DFT results

Within r2SCAN+rVV10, monoclinic Y4Sb2PSe (space group No. 10) is found to have an energy width ΔE of the hyperbolic window of 0.00 eV and an average interband ε₂ between 800 and 2500 nm of 2.8.
tetragonal Ti2NbGe (space group No. 123) was studied in r²SCAN, where its energy width ΔE of the hyperbolic window equals 0.00 eV and its average interband ε₂ between 800 and 2500 nm equals 39.
tetragonal BaSrNb2O6 (space group No. 123) was studied in r²SCAN, where its energy width ΔE of the hyperbolic window equals 0.00 eV and its average interband ε₂ between 800 and 2500 nm equals 0.28.
Within r²SCAN, La8Ga2Bi (space group C2/m) is found to have an energy width ΔE of the hyperbolic window of 0.00 eV and an average interband ε₂ between 800 and 2500 nm of 48.
Within r²SCAN, orthorhombic Sr3Mg9Ag2 (space group No. 71) is found to have an energy width ΔE of the hyperbolic window of 0.00 eV and an average interband ε₂ between 800 and 2500 nm of 42.
Within r²SCAN, orthorhombic Y2CuAl (space group No. 38) is found to have an energy width ΔE of the hyperbolic window of 0.00 eV and an average interband ε₂ between 800 and 2500 nm of 36.
Within r²SCAN, tetragonal In12Sn3Sb (space group No. 123) is found to have an energy width ΔE of the hyperbolic window of 0.00 eV and an average interband ε₂ between 800 and 2500 nm of 67.
Within r²SCAN, monoclinic Sr3Cu4Zn4 (space group No. 12) is found to have an energy width ΔE of the hyperbolic window of 0.00 eV and an average interband ε₂ between 800 and 2500 nm of 36.